We ran PET-MAD-S 1.6 (machine-learned potential) on titanium monosilicide in Cmmm and found that its cell volume V (4 atoms) is 58.07 Å³ and its volume per atom is 14.52 Å³.
We ran DFT-PBEsol on W6NiZn in Pm-3 and found that its cell volume V is 117.9 Å³, its number of formula units Z is 1 and its volume per atom is 14.73 Å³.
When Mn3FeSiO7 in P6_3 is calculated with PBE+U, the cell volume V is 280.3 Å³, the number of atoms in the cell is 24 and the volume per atom is 11.68 Å³.
When Sc4La3BiO12 in P1 is calculated with DFT (r2SCAN), the cell volume V is 269.0 Å³ and the number of atoms in the cell is 20.
When Cr2Cu3Ge in P6_3/mmc is calculated with MS2 (remark: not the ground state), the cell volume V (12 atoms) is 158.8 Å³.
We ran MACE-MPA-0 (machine-learned potential) on PdNi3GeSi in P21/m and found that its cell volume V is 147.8 Å³ and its number of atoms in the cell is 12.
When NaAgBi in P-6m2 is calculated with DFT (r2SCAN), the cell volume V is 75.57 Å³ and the number of formula units Z is 1.
When In2ScGa2AlN6 in Cm is calculated with DFT-PBE, the cell volume V is 323.1 Å³ and the number of formula units Z is 2.
When Ga3AsP2 in P4mm is calculated with PET-OMAD-S (machine-learned potential), the cell volume V is 106.1 Å³ and the number of formula units Z is 1.
When HoNiSb in F-43m is calculated with hybrid DFT (HSE06), the cell volume V (Z = 4) is 248.0 Å³.
When Lu2Pt3Pd3 in Pmmm is calculated with TM, the cell volume V is 131.1 Å³ and the number of formula units Z is 1.
When Al3BN4 in P-43m is calculated with DFT-PBE, the cell volume V is 75.04 Å³ and the number of formula units Z is 1.
We ran r²SCAN+rVV10 on MgNiFeSnSe4 in Pmma and found that its cell volume V is 695.0 Å³ and its number of formula units Z is 4.
We ran rVV10 on V4IBr7 in P3m1 (remark: not the ground state) and found that its cell volume V (12 atoms) is 320.6 Å³ and its volume per atom is 26.71 Å³.
When Co2AlGe2 in P-3m1 is calculated with DFT (r2SCAN), the cell volume V (5 atoms) is 66.15 Å³.
When CsK2P in Fm-3m is calculated with PBEsol+D3(BJ)-ATM, the cell volume V (Z = 4) is 482.0 Å³.
When NbMnB3 in Cmcm is calculated with DFT-PBEsol, the cell volume V (20 atoms) is 174.6 Å³.
We ran RPBE on ordered ZnSe0.4Te0.6 in I-4m2 and found that its cell volume V (20 atoms) is 581.7 Å³ and its volume per atom is 29.08 Å³.
We ran hybrid DFT (HSE06) on wurtzite MgS in P63mc and found that its cell volume V is 90.57 Å³, its number of atoms in the cell is 4 and its volume per atom is 22.64 Å³.
When BaZrO2Se in P4/mmm is calculated with MACE-MPA-0 (machine-learned potential), the cell volume V is 101.5 Å³, the number of atoms in the cell is 5 and the volume per atom is 20.29 Å³.
When Ba2BiInS5 in Cmc21 is calculated with hybrid DFT (HSE06), the cell volume V is 991.5 Å³ and the number of atoms in the cell is 36.
When Mo2Al3 in I4/mmm is calculated with DFT-PBE, the cell volume V (Z = 2) is 156.3 Å³ and the volume per atom is 15.63 Å³.
When CsK2At3 in P-3m1 is calculated with DFT-PBEsol, the cell volume V (6 atoms) is 302.3 Å³.
When ordered InP0.75As0.25 in R3m is calculated with PET-OMat-S (machine-learned potential), the cell volume V (hexagonal axes) is 653.3 Å³ and the number of atoms in the cell is 24.